La2MnIr3 intermetallic (R-3m) was studied in DFT-r2SCAN, where its field gradient Vzz (La) equals 4.19 ×10²¹ V/m², its field gradient's asymmetry (La) equals 0.03, its quadrupole coupling size (La) equals 20.9 MHz, its highest NQR line (La) equals 4.47 MHz, its field gradient Vzz (Mn) equals -6.19 ×10²¹ V/m² and its field gradient's asymmetry (Mn) equals 0.02.

Within r2SCAN + spin-orbit coupling, mobile holes (h⁺) in C12H12CdN12 (P-1) (remark: The holes are so heavy that they may hop rather than move in bands, which the calculation assumes) is found to have a Seebeck coefficient at 900 K (doping 1e+18 per cm³) of 836 μV/K, a Seebeck coefficient at 900 K (doping 1e+19 per cm³) of 638 μV/K, a Seebeck coefficient at 900 K (doping 1e+20 per cm³) of 440 μV/K and a Seebeck coefficient at 900 K (doping 1e+21 per cm³) of 242 μV/K.

Within DFT-HSE06, lithium platinum phosphide (Li3Pt2P) (I4_1/amd) is found to have a computed band gap of 0.0 eV.

In17PaMo2TcO36 (P1) was studied in DFT-r2SCAN, where its volume equals 12 Å³ per atom.

AsOF (P2_1) was studied in r2SCAN+rVV10 and r2SCAN, where its elastic constant (C44) equals 27.2 GPa, its elastic constant (C55) equals 5.9 GPa, its elastic constant (C66) equals 10.3 GPa, its elastic constant (C15) equals -1.5 GPa, its elastic constant (C25) equals -5.4 GPa and its elastic constant (C35) equals -7.8 GPa.

Within DFT-HSE06, sodium uranium oxide (Na2UO4) (P2/m) is found to have a bulk modulus in HSE06 of 42 GPa, a shear modulus in HSE06 of 26 GPa and a Young's modulus in HSE06 of 64 GPa.

Within r2SCAN+rVV10, tantalum sulfide (TaS2) (Ama2) is found to have an exfoliation energy of 18.2 meV/Å².

Within dielectric-dependent PBE0, 4H-SiC covered by a-Al2Ba2O5 (remark: a learned potential made the glass) is found to have a computed insulator gap of 5.55 eV.

Within DFT-PBEsol, AgInSiS4 (I-4) is found to have a lowest optical phonon at the zone centre (negative if imaginary) of 55.52 cm⁻¹, a mean electronic relative permittivity of 6.767, a mean lattice thermal conductivity at 300 K of 3.202 W/(m K), a lattice thermal conductivity across the c axis at 300 K of 3.280 W/(m K), a lattice thermal conductivity along the c axis at 300 K of 3.044 W/(m K) and a mean lattice thermal conductivity at 300 K with a single isotope of each element of 3.221 W/(m K).

scandium tin oxide (Sc2Sn2O7) (P2_1/m) was studied in r2SCAN+rVV10, where its shear modulus equals 37 GPa and its Young's modulus equals 94 GPa.

MgPdZnGa2 (P21/m) was studied in DFT-r2SCAN, where its absorption of a small sphere in water (400 to 700 nm) equals 10 μm²/μm³ and its absorption of a small sphere in water (700 to 1350 nm) equals 3.7 μm²/μm³.

cubic double perovskite Sr2CrNbO6 (1 1 1) (half a layer of Cr termination above SrO3, from the bulk band edges) was studied in DFT-HSE06, where its surface electron affinity equals 1.5 eV.

Within r2SCAN shifted to the HSE06 gap, Ruddlesden-Popper Ba2PbO4 (I4/mmm) is found to have a computed onset above band gap of 0.70 eV, an onset of direct absorption at 10 per μm of 3.49 eV, a direct absorption at 589 nm of 0.00 per μm and an efficiency of an ideal solar cell 0.5 μm thick by direct absorption of 2.4 %.

La6SiSb2Se3 (C2/m) was studied in r2SCAN+rVV10, where its resistivity times mean free path along worst axis equals 30.3 ×10⁻¹⁶ Ω m².

Within r2SCAN+U, zinc manganese oxide (ZnMn3O7) (R-3) (T = 300 K) is found to have a lattice thermal conductivity within one 100 nm grain (a) of 14 W/(m K), a lattice thermal conductivity within one 100 nm grain (b) of 14 W/(m K) and a lattice thermal conductivity within one 100 nm grain (c) of 3.5 W/(m K).

Within r2SCAN+rVV10, Cs6AtBr5 (C2/m) is found to have a hole mass (at 3° from [10−1]) of 4.2 m_e, a hole mass (at 3° from [101]) of 30 m_e and a hole mass (along b) of 32 m_e.

Within DFT-PBEsol, PbSi4C5 (I-4m2) is found to have a mean electron effective mass of 0.32 electron masses.

TiWNiAl5 intermetallic (P2) (ε_[010] = +1.5%, uniaxial) was studied in BEEF-vdW, where its computed band gap equals 0.0 eV.

cesium potassium sodium phosphide (CsKNaP) (P-3m1) was studied in DFT-PBEsol, where its computed smallest direct gap equals 0.467 eV.

C5H7N3 (P2_12_12_1) was studied in r2SCAN+rVV10, where its gap slope with pressure equals -68.2 meV/GPa, its computed gap slope with log volume equals 1.07 eV, its computed least direct gap slope with log volume equals 2.04 eV and its hydrostatic bulk modulus equals 15.7 GPa.

zinc cobalt plutonium oxide (ZnCoPu2O8) (Cmmm) was studied in r2SCAN+U, where its mean Bader basin volume (Zn) equals 9.2 Å³, its mean Bader basin volume (Co) equals 9.3 Å³, its mean Bader basin volume (Pu) equals 14.0 Å³ and its mean Bader basin volume (O) equals 12.5 Å³.

Within DFT-r2SCAN, NbNiIrGa intermetallic (I-4m2) is found to have a wavelength (dip in reflectance) of 430 nm and a reflectance (dip in reflectance) of 51 %.

Within r2SCAN+rVV10, silver indium tin selenide (AgInSnSe3) (Cmcm) is found to have a volume of 25 Å³ per atom.

Sc4SnTe3 (I4/mmm) was studied in r2SCAN+rVV10, where its field gradient Vzz (Sn) equals -4.48 ×10²¹ V/m² and its field gradient's asymmetry (Sn) equals 0.00.

In5PAs2Sb2 (C2/m) (+6.75% shear strain between [001] and [010]) was studied in DFT-r2SCAN (remark: without LO-TO splitting), where its highest zone-center phonon frequency equals 216 cm⁻¹.

non-crystalline Si0.71Al0.29O0.986N0.579 was studied in a learned potential, where its density equals 2.742 g/cm³, its number density equals 81.993 atoms/nm³ and its mean coordination of the cations equals 4.068.

Within DFT-r2SCAN, CoNi2Be3 (Cmmm) is found to have a plasma frequency of 4.98 eV, a rms Fermi velocity of 6.07 ×10⁵ m/s, a resistivity times mean free path of 13.7 ×10⁻¹⁶ Ω m², a lowest plasma frequency of 4.89 eV, a highest plasma frequency of 5.08 eV and a resistivity times mean free path along best axis of 13.3 ×10⁻¹⁶ Ω m².

TiAlO3 (R-3) (+1% biaxial strain in the (0001) plane) was studied in DFT-PBEsol, where its density of states within about 0.2 eV of the Fermi level equals 0.401 states/eV per atom, its spin polarisation near the Fermi level equals 98.56 %, its largest spin moment on one atom equals 0.830 μB, its energy relative to the unstrained cell equals 2.360 meV/atom and its mean in-plane stress, positive in tension equals 4.179 GPa.

hafnium aluminum nitride (Hf4AlN2) (Cmcm) was studied in DFT-r2SCAN, where its mean Bader basin volume (Hf) equals 14.9 Å³, its mean Bader basin volume (Al) equals 21.5 Å³ and its mean Bader basin volume (N) equals 12.4 Å³.

A substitutional Mn impurity at the Sc site in rubidium yttrium scandium telluride (Rb2YScTe4) (P2/m) was studied in r2SCAN+rVV10 with HSE06 band edges, where its transition level above valence band (0/-1) equals 0.41 eV and its transition level below conduction band (0/-1) equals 1.35 eV.

Within r2SCAN+U+rVV10, KCoRhCl6 (C2) is found to have a Curie Weiss temperature of -0.86 K.

Y2Sc4SiS5 (Cmmm) was studied in DFT-r2SCAN, where its width of the hyperbolic range of photon energy equals 0.00 eV, its chroma C* equals 3, its lightness L* equals 58, its redness a* equals 2, its yellowness b* equals -1 and its least plasma energy over polarisations equals 3.90 eV.